Calculated properties

hexagonal GOS (space group P-3m1) / MACE-MPA-0 (machine-learned potential) / unit cell volume 86.62 Å³ / number of formula units Z 1
orthorhombic BiCaCdK2Sb (space group I212121) / optB88-vdW / unit-cell volume 867.2 Å³ / number of formula units Z 4 / volume per atom 36.13 Å³
tetragonal BiLiMg (space group P4/nmm) / PBE+D4 / unit cell volume 140.1 Å³ / number of formula units Z 2
Au7Rh (space group Fm-3m) / r²SCAN / cell volume (Z = 4) 544.6 Å³
orthorhombic Ge2MnNi12Si10 (space group Pmmm) / r²SCAN / volume of the unit cell 307.0 Å³ / number of formula units Z 1
orthorhombic lead(II) oxide (space group Cmce) / rev-vdW-DF2 / volume of the unit cell 305.2 Å³ / number of formula units Z 8
monoclinic AuBa2CuO4 (space group C2/m) / SevenNet-l3i5 (machine-learned potential) / volume of the unit cell (16 atoms) 290.2 Å³
ullmannite-type PdSbTe / r²SCAN / volume of the conventional unit cell 288.7 Å³ / number of formula units Z 4
tetragonal Ta2W3 (space group P4/mmm) / r²SCAN / volume of the conventional unit cell 166.1 Å³ / number of atoms in the cell 10
monoclinic GeSeTe (space group P21/m) / r2SCAN+rVV10 / unit-cell volume (6 atoms) 161.5 Å³
hexagonal Cu4LaLuNi6 (space group P6/mmm) / MACE-MPA-0 (machine-learned potential) / unit-cell volume 172.8 Å³ / number of atoms in the cell 12
rhombohedral B2Ni7Tm3 (space group R-3m) / GGA-PBE / conventional cell volume (hexagonal axes) 470.5 Å³ / number of atoms in the cell 36 / volume per atom 13.07 Å³
tetragonal Ag5Au2 (space group I4/mmm) / r2SCAN+SOC / unit-cell volume (Z = 2) 241.8 Å³
orthorhombic Al3As2P (space group Cmc21) / r²SCAN / unit cell volume (Z = 4) 529.7 Å³
orthorhombic Hf2Ni4Si4Zr (space group Immm) / HSE / unit cell volume (Z = 2) 306.4 Å³
CaFe3Si2O8(OH) (space group Pnma) / r2SCAN+U / unit cell volume (Z = 4) 672.0 Å³ / volume per atom 10.50 Å³